DFT results

Y₃Au₂Ga (P4/mmm, tetragonal), -0.75% uniaxial strain along [100]
functional: r2SCAN
lowest zone-center optical phonon frequency (negative if imaginary): 46.22 cm^-1

FeZr₆Cl₁₄ (Cmce, orthorhombic), at 600 K
functional: r²SCAN+rVV10
phononic part of the thermal conductivity: 0.82 W/m·K
κ_L (isotopically pure): 0.82 W/m·K
lattice thermal conductivity κ_L for 100 nm grains: 0.67 W/m·K
phonon thermal diffusivity D_ph: 0.52 mm²/s
ρc_v: 1.58 MJ/(m³ K)
anharmonic phonon linewidth as a percentage of phonon frequency (weighted by heat capacity): 4.3

TiCu₃P₂ (Pmc2₁, orthorhombic)
functional: r²SCAN+rVV10
mean atomic volume: 12.9 Å³/atom

CuSi₂P₃ (Imm2, orthorhombic)
functional: HSE06+SOC
relaxation-time-normalized electrical conductivity of the undoped crystal parallel to the c axis at 300 K: 0.0037 ×10¹⁸ per Ω m s
relaxation-time-normalized electrical conductivity of the undoped crystal parallel to the c axis at 600 K: 0.16 ×10¹⁸ per Ω m s
relaxation-time-normalized electrical conductivity of the undoped crystal parallel to the c axis at 900 K: 0.84 ×10¹⁸ per Ω m s

AlP₃ (R3̄m, rhombohedral)
functional: HSE06
remark: doubtful: it includes the strain energy of another functional's geometry
formation energy per atom: -0.25 eV/atom

Mg₃TeSe₂ (Cc, monoclinic), free carriers (electrons)
functional: r²SCAN+SOC
largest ratio of power factor to scattering time at 300 K: 5.7 ×10¹⁰ W/(m K² s)
largest ratio of power factor to scattering time at 600 K: 19 ×10¹⁰ W/(m K² s)
largest ratio of power factor to scattering time at 900 K: 34 ×10¹⁰ W/(m K² s)

2H-aluminum phosphide, (213̄0) slab, top layer AlP, then AlP, from the bulk band edges
functional: r2SCAN
conduction band minimum below the vacuum level: 3.54 eV

Sr₃Rh₂Ga₉ (Immm, orthorhombic)
functional: r2SCAN
product of resistivity and electron mean free path along the least favourable axis: 45.4 ×10⁻¹⁶ Ω m²